{"compound": "amorphous SiO2/largely crystalline HfO2 with an oxide layer of 50% Ge and 50% In", "method": "r2SCAN with HSE06's opening", "remark": "a learned potential made the glass", "theoretical band gap E_g of the slab [eV]": 4.204}
{"compound": "amorphous SiO2/predominantly crystalline HfO2 with an oxide layer of 75% strontium and 25% boron", "method": "r2SCAN with HSE06's opening", "remark": "a learned potential made the glass", "theoretical band gap E_g of the slab [eV]": 4.722}
{"compound": "amorphous SiO2/predominantly crystalline HfO2 with an oxide layer of 75% tungsten and 25% molybdenum", "method": "r2SCAN with HSE06's opening", "remark": "a learned potential made the glass", "theoretical band gap E_g of the slab [eV]": 3.357}